DFT results

KAuTe (Ibam) was studied in r2SCAN meta-GGA, where its net magnetic moment equals 0.0 μB/atom.
Within DFT (PBE), cubic Li-Sc-Pd compound LiSc$_{2}$Pd (Fm$\bar{3}$m, cubic) is found to have a net magnetic moment of 0.0 μB/atom.